We ran r²SCAN on CoMnS3 in P21/m (remark: another spin order may be lower) and found that its total spin moment is 4.0 μB/formula unit.
When L10 FeNi is calculated with rSCAN, the total spin moment is 3.50 μB/formula unit.
When Co3Fe5 in No. 229 is calculated with GGA-PBE, the total spin moment is 18.44 μB/formula unit.
When ClLaO2Sr in No. 63 is calculated with r2SCAN+D3, the total spin moment is 0.00 μB/formula unit.